DFT results

CsTl2Bi2Cl9 (space group No. 164) by r2SCAN+SOC -> spin-orbit-induced spin splitting in the valence band 0.00 meV, VB spin-splitting coefficient α 0.00 eV Å, spin-splitting energy ΔE (CB) 0.00 meV, conduction-band spin-splitting coefficient α 0.00 eV Å
Cd(NH2)I (space group No. 51) by r2SCAN+SOC -> spin-orbit-induced spin splitting in the valence band 0.00 meV, VB spin-splitting coefficient α 0.00 eV Å, spin-splitting energy ΔE (CB) 0.00 meV, conduction-band spin-splitting coefficient α 0.00 eV Å
K2NaInH6 (space group Fm-3m) by r2SCAN+SOC -> spin-orbit-induced spin splitting in the valence band 0.00 meV, VB spin-splitting coefficient α 0.00 eV Å, spin-splitting energy ΔE (CB) 0.00 meV, conduction-band spin-splitting coefficient α 0.00 eV Å
SrLaAgS3 (space group Pnma) by r2SCAN+SOC -> spin-orbit-induced spin splitting in the valence band 0.00 meV, VB spin-splitting coefficient α 0.00 eV Å, spin-splitting energy ΔE (CB) 0.00 meV, conduction-band spin-splitting coefficient α 0.00 eV Å
Mg2HgF6 (space group No. 162) by r2SCAN+SOC -> spin-orbit-induced spin splitting in the valence band 0.00 meV, VB spin-splitting coefficient α 0.00 eV Å, spin-splitting energy ΔE (CB) 0.00 meV, conduction-band spin-splitting coefficient α 0.00 eV Å
ZrAs2O7 (space group C2/c) by r2SCAN+SOC -> spin-orbit-induced spin splitting in the valence band 0.00 meV, VB spin-splitting coefficient α 0.00 eV Å, spin-splitting energy ΔE (CB) 0.00 meV, conduction-band spin-splitting coefficient α 0.00 eV Å
TlLuGeS3 (space group P21/m) by r2SCAN+SOC -> spin-orbit-induced spin splitting in the valence band 0.00 meV, VB spin-splitting coefficient α 0.00 eV Å, spin-splitting energy ΔE (CB) 0.00 meV, conduction-band spin-splitting coefficient α 0.00 eV Å
C15H18F2O4 (space group P21) by r2SCAN+SOC -> spin-orbit-induced spin splitting in the valence band 0.00 meV, spin-splitting energy ΔE (CB) 0.00 meV
K2TiSi6O15 (space group No. 9) by r2SCAN+SOC -> spin-orbit-induced spin splitting in the valence band 0.00 meV, spin-splitting energy ΔE (CB) 3 meV
Ba4CaTe5 (space group R-3m) by r2SCAN+SOC -> spin-orbit-induced spin splitting in the valence band 0.00 meV, VB spin-splitting coefficient α 0.00 eV Å, spin-splitting energy ΔE (CB) 0.00 meV, conduction-band spin-splitting coefficient α 0.00 eV Å
Ba5SiSb2 (space group Pnma) by r2SCAN+SOC -> spin-orbit-induced spin splitting in the valence band 0.00 meV, VB spin-splitting coefficient α 0.00 eV Å, spin-splitting energy ΔE (CB) 0.00 meV, conduction-band spin-splitting coefficient α 0.00 eV Å
PbSn3Br8 (space group No. 166) by r2SCAN+SOC -> spin-orbit-induced spin splitting in the valence band 0.00 meV, VB spin-splitting coefficient α 0.00 eV Å, spin-splitting energy ΔE (CB) 0.00 meV, conduction-band spin-splitting coefficient α 0.00 eV Å